Computed values

Calculations on CuRbS₂Zn (space group Cm) (NM calculation) with r²SCAN yield a density of 4.00 g/cm³ and a cohesive energy of 3.26 eV per atom. When CuRbS2Zn (tetragonal, I4/mmm) is measured, the density is 4.34 g/cm³ (X-ray density).
With r²SCAN, we obtain for CdHIS (space group Pmn2₁) a maximum electromechanical coupling coefficient k_t² of 31.3 %, a maximum longitudinal piezoelectric coefficient d_33 of 59.1 pC/N, a piezoelectric coefficient e_33 along the direction of its maximum of 1.34 C m⁻², a highest e31,f of a substrate-clamped film of 0.91 C m⁻², a maximum longitudinal piezoelectric voltage coefficient of 293.9 mV m/N and a max. harvester FoM e31,f²/ε of 5.3 GPa.